DFT results

formula	space group	method	result
LaIBr2	Cmcm	r2SCAN+rVV10	volume of the conventional unit cell 518.9 Å³; number of atoms in the cell 16
Mg5TiGa2	C222	HSE	volume of the conventional unit cell 313.7 Å³; number of formula units Z 2
TiTa2B4	Immm	rMS-RPBEl	volume of the conventional unit cell 141.9 Å³; number of formula units Z 2
HfSi5C3Ge3	P3m1	PET-OMat-S (machine-learned potential)	volume of the conventional unit cell 181.5 Å³; number of atoms in the cell 12; volume per atom 15.13 Å³
NbSe2	Fmm2	SCAN+rVV10	volume of the conventional unit cell (Z = 4) 269.7 Å³; volume per atom 22.48 Å³
In2Ga4As3P3	Cm	GGA-PBEsol	volume of the conventional unit cell (Z = 2) 552.8 Å³
CsCu6O8	Immm	r²SCAN	volume of the conventional unit cell (Z = 2) 663.9 Å³
YCu2O4	I4_1/a	r²SCAN	volume of the conventional unit cell (28 atoms) 304.2 Å³
Ra4Bi2O	I4/mmm	HSE	volume of the conventional unit cell (Z = 2) 570.5 Å³; volume per atom 40.75 Å³
YC	P6_3/mmc	GGA-PBEsol	volume of the conventional unit cell (4 atoms) 64.72 Å³; volume per atom 16.18 Å³
Sr4ZnMg	P4/mmm	MACE-MPA-0 (machine-learned potential)	volume of the conventional unit cell 240.5 Å³; number of formula units Z 1
VMoO5	Amm2	CHGNet 0.3.0 (machine-learned potential)	volume of the conventional unit cell (14 atoms) 184.2 Å³; volume per atom 13.16 Å³
Zn6Te5O	I222	GGA-PBEsol	volume of the conventional unit cell (24 atoms) 538.2 Å³
CuGa4MnSe8	R3m	HSE	volume of the conventional unit cell (hexagonal axes) 913.1 Å³; number of formula units Z 3
CaScTaIr2	I-4m2	r²SCAN	volume of the conventional unit cell 209.1 Å³; number of formula units Z 2
TlAgMgCdSe4	Pc	r²SCAN	volume of the conventional unit cell 454.6 Å³; number of formula units Z 2; volume per atom 28.41 Å³
TiNb5C5	Cm	r²SCAN	volume of the conventional unit cell (22 atoms) 264.9 Å³
Ga2H3P3O9	P6_3/m	GGA-PBE	volume of the conventional unit cell 420.1 Å³; number of atoms in the cell 34
In2TeSe2	I4_1md	r2SCAN+rVV10	volume of the conventional unit cell (20 atoms) 678.0 Å³
A15 V3Sb	Pm-3n	PET-OMAD-S (machine-learned potential)	volume of the conventional unit cell 115.6 Å³; number of formula units Z 2
RuCuAl	I4mm	optB86b-vdW	volume of the conventional unit cell (6 atoms) 78.49 Å³
SrTiPt	P4/nmm	GGA-PBEsol	volume of the conventional unit cell (Z = 2) 144.9 Å³; volume per atom 24.15 Å³
beta-Pt2Si	-	PET-OMat-S (machine-learned potential)	volume of the conventional unit cell (Z = 3) 133.9 Å³; volume per atom 14.87 Å³
BiAuO3	Pnma	r²SCAN	volume of the conventional unit cell 293.8 Å³; number of atoms in the cell 20
HgCd3Te4	I-42m	r2SCAN+rVV10	volume of the conventional unit cell 554.9 Å³; number of formula units Z 2
PtSnS	P2_13	GGA-PBE	volume of the conventional unit cell 240.1 Å³; number of atoms in the cell 12; volume per atom 20.01 Å³
CaNiSi2	Cmcm	GGA-PBEsol	volume of the conventional unit cell (16 atoms) 268.9 Å³; volume per atom 16.80 Å³
LaAg4	Cmcm	SOGGA	volume of the conventional unit cell (Z = 4) 431.7 Å³
NbMnNi14	P4/mmm	r²SCAN	volume of the conventional unit cell 177.6 Å³; number of formula units Z 1; volume per atom 11.10 Å³
W3B	Cmcm	r²SCAN	volume of the conventional unit cell (Z = 4) 212.3 Å³; volume per atom 13.27 Å³
MoZn2Al	P4/mmm	GGA-PBEsol	volume of the conventional unit cell (Z = 1) 56.16 Å³
Ca2LaN2	R-3m	vdW-DF-cx	volume of the conventional unit cell (hexagonal axes, Z = 3) 324.9 Å³; volume per atom 21.66 Å³